DFT results

Formula  Space group  Functional  Remark  Total magnetic moment per formula unit [μB]
monoclinic GdNbSiN4  C2/c, No. 15  r²SCAN  -  0.00
MnCoPtNi  Pmmm  optB86b-vdW  another spin order may be lower  4.40
tetragonal CsSc2ZrTe2  P4/mmm, No. 123  r²SCAN  -  0.00
monoclinic Ga4NbO8  C2/m, No. 12  r²SCAN  -  0.00